{"formula": "HgCd4Te2Se3", "sg": "Cm, #8", "xc": "PBEsol", "remark": "doubtful: it relaxed to a cell whose proportions differ from the given one's by over 8%", "volume of the unit cell [Å³]": 614.4, "number of formula units Z": 2}
{"formula": "Sn6PtPdSr2", "sg": "Amm2, #38", "xc": "rMS-RPBEl", "volume of the unit cell (Z = 2) [Å³]": 528.7, "volume per atom [Å³]": 26.44}
{"formula": "VLiCs2Se4", "sg": "Fddd, #70", "xc": "r2SCAN+rVV10", "unit cell volume [Å³]": 2086, "number of atoms in the cell": 64}
{"formula": "Pt2AsN3", "sg": "P2_1, #4", "xc": "PBEsol", "volume of the unit cell (12 atoms) [Å³]": 141.3}
{"formula": "ZnPd2In", "sg": "Fm-3m", "xc": "rMS-RPBEl", "unit cell volume (16 atoms) [Å³]": 253.3, "volume per atom [Å³]": 15.83}
{"formula": "TaBiBa2O6", "sg": "Pmm2, #25", "xc": "PBE", "unit cell volume (Z = 1) [Å³]": 182.9, "volume per atom [Å³]": 18.29}
{"formula": "LaSc2O4I", "sg": "P4/mmm", "xc": "MACE-MPA-0 (machine-learned potential)", "unit-cell volume [Å³]": 142.6, "number of formula units Z": 1}
{"formula": "MnPbNaH6", "sg": "F-43m, #216", "xc": "MACE-MPA-0 (machine-learned potential)", "unit cell volume (Z = 4) [Å³]": 389.8}
{"formula": "LaAl2Si2", "sg": "P4/mmm, #123", "xc": "vdW-DF2", "unit cell volume [Å³]": 106.1, "number of atoms in the cell": 5}
{"formula": "Al2AgNaSe4", "sg": "I-4, #82", "xc": "HSE06", "cell volume V (16 atoms) [Å³]": 410.0}
{"formula": "TaLaP2Cl2", "sg": "R-3m, #166", "xc": "PBE", "conventional cell volume (hexagonal axes, 18 atoms) [Å³]": 418.5}
{"formula": "CrCs2I6", "sg": "Fm-3m, #225", "xc": "PBE", "volume of the unit cell [Å³]": 1596, "number of atoms in the cell": 36}
{"formula": "CuPt-ordered Ga2PAs", "sg": "R3m", "xc": "r2SCAN", "cell volume V (hexagonal axes) [Å³]": 257.4, "number of atoms in the cell": 12, "volume per atom [Å³]": 21.45}
{"formula": "La5YAl2C2", "sg": "I4/mmm", "xc": "PET-OMat-S (machine-learned potential)", "conventional cell volume [Å³]": 545.9, "number of atoms in the cell": 20, "volume per atom [Å³]": 27.30}
{"formula": "Y3Si6N11", "sg": "P4bm, #100", "xc": "PET-OMAD-S (machine-learned potential)", "volume of the unit cell (Z = 2) [Å³]": 474.0}
{"formula": "Heusler AlTiPd2", "sg": "Fm-3m, #225", "xc": "r2SCAN", "unit cell volume [Å³]": 239.5, "number of atoms in the cell": 16}
{"formula": "Al5Ti3Li2", "sg": "Pmma, #51", "xc": "r2SCAN", "cell volume [Å³]": 325.0, "number of atoms in the cell": 20}
{"formula": "Ru2ReY2", "sg": "Immm, #71", "xc": "HSE06", "conventional cell volume (Z = 2) [Å³]": 200.2}
{"formula": "monoclinic As2Se3", "sg": "P2_1/c, #14", "xc": "r2SCAN", "volume of the conventional unit cell [Å³]": 564.6, "number of atoms in the cell": 20, "volume per atom [Å³]": 28.23}
{"formula": "Rh2NiZr", "sg": "Pmmm, #47", "xc": "PBEsol", "remark": "doubtful: it relaxed to a cell whose proportions differ from the given one's by over 8%", "volume of the conventional unit cell (4 atoms) [Å³]": 56.79}
{"formula": "Ru2Ni4CoGe4", "sg": "P3m1, #156", "xc": "PBEsol", "unit cell volume [Å³]": 139.7, "number of formula units Z": 1}
{"formula": "Ti3Sr2BaO9", "sg": "Cmmm, #65", "xc": "rigid-ion Morse (force field)", "volume of the conventional unit cell [Å³]": 369.7, "number of formula units Z": 2}
{"formula": "WNb2HfC3", "sg": "R3m, #160", "xc": "SOGGA11", "cell volume V (hexagonal axes, 21 atoms) [Å³]": 264.9}
{"formula": "TaMnGe", "sg": "P-62m", "xc": "MACE-MPA-0 (machine-learned potential)", "cell volume V (9 atoms) [Å³]": 131.3}
{"formula": "Sn2AgMgSr", "sg": "I-4m2, #119", "xc": "r2SCAN+D3(BJ)+SOC", "unit cell volume [Å³]": 259.4, "number of formula units Z": 2}
{"formula": "PuBaRbCl6", "sg": "P-31c, #163", "xc": "r2SCAN+rVV10", "unit cell volume [Å³]": 640.8, "number of formula units Z": 2}
{"formula": "Fe2YLaCGe2", "sg": "Cm, #8", "xc": "r2SCAN", "conventional cell volume [Å³]": 240.6, "number of formula units Z": 2, "volume per atom [Å³]": 17.18}
{"formula": "Mg3Ba2Ge", "sg": "R-3m, #166", "xc": "HSE06", "cell volume V (hexagonal axes, Z = 3) [Å³]": 542.2, "volume per atom [Å³]": 30.12}
{"formula": "Cd3ZnBa", "sg": "I4mm, #107", "xc": "vdW-DF2", "cell volume V (10 atoms) [Å³]": 283.7}
{"formula": "BeRb4P2", "sg": "R-3m, #166", "xc": "r2SCAN+D3(BJ)-ATM", "unit cell volume (hexagonal axes) [Å³]": 744.7, "number of atoms in the cell": 21, "volume per atom [Å³]": 35.46}
{"formula": "Cu4CsTeSe2", "sg": "P2_1/m, #11", "xc": "r2SCAN", "unit cell volume (Z = 2) [Å³]": 360.0, "volume per atom [Å³]": 22.50}
{"formula": "In4CdP4Se", "sg": "R3m, #160", "xc": "r2SCAN", "volume of the unit cell (hexagonal axes, 30 atoms) [Å³]": 789.2, "volume per atom [Å³]": 26.31}